## Al1 O6 Sn2 Ta1 (R3m)
HSE06 results
magnetic moment per atom: 0.00 Bohr magnetons per atom

## Be2 Ca2 N4 Zr1 (P-1)
r2SCAN results
volumetric mass density: 3.91 g cm⁻³
crystal binding energy relative to isolated atoms: 5.51 eV atom⁻¹

## lanthanum copper oxysulfide (P4/nmm), (001)-plane biaxial strain: +1%
PBEsol results
static dielectric constant: 21.8

## MnAlSi (I4mm)
r2SCAN results
volumetric mass density: 5.13 g cm⁻³
crystal binding energy relative to isolated atoms: 4.12 eV atom⁻¹

## molybdenum triiodide (P63/mcm)
r2SCAN+U results
E_form: -0.48 eV atom⁻¹
experimental value: MoI3 (phase not stated): formation enthalpy = -113 kJ/mol

## Co1 H6 Li5 Mn2 P2 (C2/m)
r2SCAN results
maximum local magnetic moment: 3.97 Bohr magnetons
magnetisation μ_0M: 0.00 T
min(E_non-FM) − E_FM: -422 meV per magnetic atom

## ordered In0.5Al0.5BP2 (Amm2), Si_{Al} defect (site 1 of 2), on 1 of 4 sublattice sites
r2SCAN results
calculated widest gap in the density of states around E_F: 0.428 eV
calculated highest occupied to lowest unoccupied eigenvalue gap: 0.000 eV

## Mn1 Na1 O4 V1 (P-1)
r2SCAN+U results
E_form: -2.29 eV atom⁻¹

## Ca1 Ni2 Si2 (I4/mmm)
r2SCAN results
mean atomic volume: 15.1 A^3/atom

## Zr2Ga (I4/mcm)
PBEsol results
volumetric mass density: 7.083 g cm⁻³
nearest-neighbor distance averaged over all atoms: 2.798 Å
lattice constant a: 6.619 Å
unit cell dimension c: 5.397 Å
⟨d_NN⟩ (Ga site, 10-fold coordination): 2.818 Å
experimental value: a = 6.712, c = 5.443 Å (CuAl2 type)

## Ir1 Ti1 (P4/mmm)
PBE results
bulk modulus B: 228 GPa

## B3 Na2 O6 Rb1 (C2/c)
r2SCAN results
magnetic moment per atom: 0.00 Bohr magnetons per atom

## Al4 P8 Y1 Zn4 (P-3m1)
PBEsol results
average linear CTE at 300 K from full quasi-harmonic PBEsol calculations: 6.1 ppm/K
proportion of the expansion from γ > 0 modes offset by γ < 0 modes at 300 K in PBEsol: 20 %

## Ag1 Al1 Li2 (F-43m)
PET-OMAD-S (machine-learned potential) results
longitudinal wave velocity of the polycrystalline aggregate: 4.644 km s⁻¹
S-wave velocity of the polycrystalline material: 2.555 km s⁻¹
elastic Debye temperature θ_D: 342.8 K

## GaSb, doped with 10^19.83 cm⁻³ Cd, grown at 700 °C with anion share 0.45
VASP (PBEsol with hybrid band edges) results
log₁₀ of the valence-band hole concentration in cm⁻³: 19.83
log10(compensating charge concentration [cm^-3]): 16.75
solute supersaturation Δμ: 0.0147 eV

## Al1 B2 Mo2 Re1 Si3 (Amm2)
r2SCAN results
volumetric mass density: 8.00 g cm⁻³
crystal binding energy relative to isolated atoms: 5.76 eV atom⁻¹
N(E_F): 0.395 per eV per atom

## C1 Hf2 N2 W1 (P3m1)
PET-MAD-S 1.6 (machine-learned potential) results
C44: 142.1 GPa
VRH Poisson's ratio: 0.230
longitudinal wave velocity of the polycrystalline aggregate: 6.033 km s⁻¹
S-wave velocity of the polycrystalline material: 3.571 km s⁻¹
elastic Debye temperature θ_D: 523.4 K

## Cu1 F8 Sn1 (C2/m)
optB86b-vdW results
volumetric mass density: 4.34 g cm⁻³
energy above the convex hull of competing phases: 67 meV per atom

## Be2 Cs1 K1 O3 (C2/m)
r2SCAN+rVV10 results
volumetric mass density: 3.37 g cm⁻³
energy above the convex hull of competing phases: 41 meV per atom
crystal binding energy relative to isolated atoms: 4.87 eV atom⁻¹

## ordered AlAs0.5Sb0.5 (P-4m2), +2% biaxial strain parallel to (001), zero out-of-plane strain
PET-OMat-S (machine-learned potential) results
strain energy: 8.264 meV per atom
average in-plane normal stress (+ tensile, − compressive): 2.361 GPa

## B3 aluminum phosphide, uniaxial [111] strain of -1%
LDA results
calculated energy gap: 1.38 eV
experimental value: unstrained AlP (F-43m): band gap = 2.45 eV (300 K, indirect)

## Cl1 K2 Sb1 Zn1 (P63/mmc)
a calculation of effective masses (r2SCAN on HSE06's structure, without spin-orbit coupling) results
effective hole mass m_h* along the direction of smallest mass: 0.27 mₑ
splitting between the top two valence bands at the VBM: 0.00 eV
minimum energy separation to the next conduction band for states near the CBM: 0.00 eV
minimum splitting between the top two valence bands near the VBM: 0.00 eV
absolute CBM offset between spin channels: 0.00 eV
energy separation between the VBM and the opposite-spin valence band edge: 0.00 eV

## cesium auride (Pm-3m)
r2SCAN+rVV10 results
volumetric mass density: 7.45 g cm⁻³
energy above the convex hull of competing phases: -15 meV per atom
crystal binding energy relative to isolated atoms: 2.61 eV atom⁻¹
experimental value: density = 7.065 g/cm³ (CsCl type)

## O4 Sn2 Ti1 (P42/mbc)
r2SCAN+rVV10 results
mean atomic volume: 15.2 A^3/atom

## CdI2-type cobalt dioxide, freestanding sheet, thickness 1 layer
rev-vdW-DF2 results
vacuum work function: 7.94 eV

## Ca2Fe2O5 (P4/mmm)
r2SCAN+U results
volumetric mass density: 4.16 g cm⁻³
energy above the convex hull of competing phases: 90 meV per atom
experimental value: Ca2Fe2O5 (Pnma): density = 4.01 g/cm³

## half-Heusler TaPtGa
HSE06 results
mean atomic volume: 18.1 A^3/atom

## Al2 N4 Sc1 Y1 (P4mm)
PET-OMat-S+D3(BJ) (machine-learned potential) results
min. optical phonon freq. at Γ (imag. as negative): -220.3 1/cm

## Be1 Mg1 Te2 (Pna21)
r2SCAN+rVV10 results
volumetric mass density: 4.36 g cm⁻³
energy above the convex hull of competing phases: 37 meV per atom
crystal binding energy relative to isolated atoms: 3.39 eV atom⁻¹

## Al2 Co1 Ni1 (P4/mmm)
PBE results
DOS within ~0.4 eV of E_F: 0.578 states/eV per atom
spin polarisation of the electronic states near the Fermi level: 0.71 %
maximum local spin moment: 0.233 Bohr magnetons

## Ge2 Ni5 Zn1 (Pmm2)
r2SCAN results
E_form: -0.19 eV atom⁻¹

## Co1 Ga1 Ti1 (Pnma)
PBE results
volumetric mass density: 6.99 g cm⁻³
energy above the convex hull of competing phases: 60 meV per atom
crystal binding energy relative to isolated atoms: 4.75 eV atom⁻¹
N(E_F): 0.66 per eV per atom